We ran r²SCAN on PuOF (plutonium(III) oxyfluoride) (space group No. 129) and found that its bulk modulus is 122 GPa.